DFT results

MgCrN2 [R-3m] by r²SCAN -> conventional cell volume (hexagonal axes, 12 atoms) 110.3 Å³
CoTi$_3$Cu$_4$ [P4mm] by r²SCAN -> conventional cell volume (8 atoms) 104.7 Å³
Zn$_2$CdS$_2$Se [Cmc2$_1$] by GGA-PBEsol -> conventional cell volume (Z = 4) 524.5 Å³
Au$_3$NbSe$_2$STe [Cm] by MS1 -> conventional cell volume 435.6 Å³, number of formula units Z 2